First-principles data

| Crystal | Symmetry | Method | Result |
|---|---|---|---|
| cubic ZrS$_{2}$ | Fm-3m, No. 225 | DFT (r2SCAN) | volume of the conventional unit cell (12 atoms) 244.7 Å³; volume per atom 20.39 Å³ |
| monoclinic Zn$_{2}$Cd$_{3}$Te$_{4}$Se | Cm, No. 8 | WC | unit-cell volume 614.1 Å³; number of formula units Z 2 |
| Ga2AlAs3 | P3m1 | GFN1-xTB (tight binding) | volume of the conventional unit cell 139.3 Å³; number of formula units Z 1 |
| trigonal AlLiTe$_{2}$ | P3m1, No. 156 | DFT (r2SCAN) | volume of the conventional unit cell (4 atoms) 106.4 Å³ |
| orthorhombic Ru$_{3}$WZr$_{2}$Si$_{3}$ | Amm2, No. 38 | DFT (r2SCAN) | unit cell volume (18 atoms) 273.3 Å³; volume per atom 15.18 Å³ |
| tetragonal GaAgRuTi | I-4m2, No. 119 | DFT-PBE | cell volume V (Z = 2) 123.8 Å³; volume per atom 15.47 Å³ |
| monoclinic Al$_{5}$Cu$_{3}$Ru$_{2}$ | C2/m, No. 12 | DFT-PBEsol | volume of the unit cell (Z = 2) 260.3 Å³ |
| monoclinic Zn$_{2}$Au$_{2}$Pd$_{5}$ | C2/m, No. 12 | r²SCAN+SOC | conventional cell volume 271.8 Å³; number of formula units Z 2 |
| orthorhombic PdMnSi | Pnma, No. 62 | DFT (r2SCAN) | unit cell volume (12 atoms) 169.7 Å³ |
| rhombohedral In$_{2}$SeS | R3m, No. 160 | PBE+D3 | conventional cell volume (hexagonal axes, 12 atoms) 340.6 Å³ |
| rhombohedral Y$_{3}$Ce$_{5}$N$_{8}$ | R-3m, No. 166 | DFT (r2SCAN) | unit-cell volume (hexagonal axes, 48 atoms) 756.0 Å³ |
| tetragonal BiZnTa | I4/mmm, No. 139 | DFT-PBEsol | unit cell volume 244.2 Å³; number of formula units Z 4 |
| monoclinic SnAlV$_{2}$Ta$_{2}$ | C2/m, No. 12 | DFT-PBEsol | cell volume 192.7 Å³; number of atoms in the cell 12 |
| orthorhombic AlGa$_{2}$AuSc$_{3}$Ge$_{2}$ | Amm2, No. 38 | PET-OMAD-S (machine-learned potential) | volume of the unit cell 317.6 Å³; number of atoms in the cell 18; volume per atom 17.64 Å³ |
| orthorhombic GaPdSr | Pnma, No. 62 | DFT (r2SCAN) | cell volume V (Z = 4) 267.7 Å³; volume per atom 22.31 Å³ |
| monoclinic Zn$_{10}$AuPd | C2/m, No. 12 | PET-OMat-S (machine-learned potential) | unit cell volume 359.7 Å³; number of atoms in the cell 24 |